Computed values

[r2SCAN] TiZrCSe (P63mc): Im ε_inter at ħω = 3 eV = 8.9, Im ε_inter at ħω = 5 eV = 13
[r2SCAN] NiBi2–GaN(10-10) interface: energy per unit interface area = 1.43 J m-2
[PBEsol+DMFT] shandite Sn2Co3Se2, neutral vacancy on the Se sublattice (V_Se), 28-atom host supercell: largest local d moment surviving at long times in the paramagnet = 0.912 μ_B, largest instantaneous d-shell magnetic moment = 1.602 μ_B
[r2SCAN+rVV10] silicon yttrium oxynitride glass (Y/(Si+Y) = 0.1, N/(N+O) = 0.63) (remark: a learned potential made the glass): density = 3.036 g/cm3, Young's modulus = 158.890 GPa, average coordination number of the cations = 4.184, avg. bond length = 1.798 Å, energy of formation from the elements = -1.772 eV atom⁻¹
[r2SCAN+U shifted to the HSE06 gap] MnTlO3 (C2/c): refractive index n (λ → ∞) = 2.67, high-frequency relative permittivity = 7.11, index of refraction n for 589 nm light = 3.19, Δn(λ → ∞) = 0.308, birefringence value (Δn) at λ = 589 nm = 0.636, direct absorption onset at α = 1 μm⁻¹ = 1.44 eV
[r2SCAN] Nb2TaCaO8 (Cmmm): Re εr at 633 nm wavelength = 4.5, dielectric loss factor ε″ at 633 nm wavelength = 0.18
[r2SCAN+rVV10] P21/m Zn3Mo2O9(001) on I-42d CuInS2(101): work of separation W_sep = 0.597 J m-2, minimum interfacial distance = 2.12 Å, interfacial dipole = 0.474 eV
[r2SCAN with HSE06's shift] Si0.23Se0.77 glass (remark: a learned potential made the glass): real part of the refractive index at 1550 nm = 2.257
[r2SCAN] AlTiZr (P63/mmc): mean ε2 over 800–2500 nm (interband only, no Drude term) = 26
[r2SCAN+U] VGaMgO4 (Imma): closest Ga–O contact distance = 1.86 Å, closest V–O contact distance = 1.98 Å, closest Mg–O contact distance = 2.05 Å
[r2SCAN+rVV10] C11H16N2O2SiW (P-1): electron DOS effective mass = 16 m_0, effective conduction band density of states (300 K) = 1.7e+21 per cm³, energy separation to the next conduction band = 0.02 eV, effective mass (holes) = 8.0 m_0, effective hole mass for density of states calculations = 7.6 m_0, effective density of states in the valence band at 300 K = 5.2e+20 per cm³
[r2SCAN+U] nickel(II) selenite (NiSeO3) (Pnma): mean atoms-in-molecules (AIM) basin volume for Ni = 9.1 Å3, mean atoms-in-molecules (AIM) basin volume for Se = 11.5 Å3, mean atoms-in-molecules (AIM) basin volume for O = 11.5 Å3
[r2SCAN] La3Ni2Si7 (Cmmm): Drude plasma frequency = 3.45 eV, root-mean-square Fermi velocity = 5.36 ×10⁵ m/s, ρλ = 24.0 ×10⁻¹⁶ Ω m², lowest Drude plasma frequency = 2.17 eV, ωp,max = 4.35 eV, resistivity × MFP along the best axis = 16.0 ×10⁻¹⁶ Ω m²
[HSE06 with spin–orbit coupling] aluminum trifluoride (AlF3) (Im-3), p-type carriers (remark: The holes are so heavy that they may hop rather than move in bands, which the calculation assumes): max. power factor/τ (T = 300 K) = 28 ×10¹⁰ W/(m K² s), max. power factor/τ (T = 600 K) = 38 ×10¹⁰ W/(m K² s), max. power factor/τ (T = 900 K) = 40 ×10¹⁰ W/(m K² s)
[r2SCAN+rVV10] C6H6AgN3O5 (P-1): me* = 3.60 m_0
[r2SCAN] Ta2VScO8 (P2), +3% isotropic strain within the (001) plane: a = 4.865 Å, unit cell dimension b = 5.832 Å, c lattice constant = 4.961 Å, density = 6.911 g/cm3, mean NN distance = 1.962 Å, minimum first-shell coordination distance d_min of O = 1.907 Å